Calculated properties

formula	symmetry	case	functional	remark	result
SrAs	P-62m	C on As's site, site 2e at 0 0 0.3	r2SCAN+rVV10 with HSE06 band edges	-	number of singly occupied orbitals in the +1 charge state 2; number of singly occupied orbitals in the 0 charge state 1
BiMg2O2(PO4)	Pnma	N substituting for O (N_O), Wyck. 4c, x/a = 0.26, y/b = 0.25, z/c = 0.31	r2SCAN with HSE06 band edges	-	number of singly occupied orbitals in the +1 charge state 2; number of singly occupied orbitals in the 0 charge state 1; number of singly occupied orbitals in the -1 charge state 0.00
rhombohedral alite (tricalcium silicate)	-	N substituting for O (N_O), 9b site (0.12, 0.88, 0.46)	r2SCAN with HSE06 band edges	The perfect crystal gains by a distortion that a defect or a carrier set off in another calculation, so it is probably unstable at 0 K, and these numbers are for the undistorted form	number of singly occupied orbitals in the +2 charge state 1; number of singly occupied orbitals in the +1 charge state 0.00; number of singly occupied orbitals in the 0 charge state 1; number of singly occupied orbitals in the -1 charge state 0.00
BaAl2(P2O7)2	P-1	Ba monovacancy (V_Ba)	r2SCAN with HSE06 band edges	-	number of singly occupied orbitals in the 0 charge state 0.00; number of singly occupied orbitals in the -1 charge state 1; number of singly occupied orbitals in the -2 charge state 0.00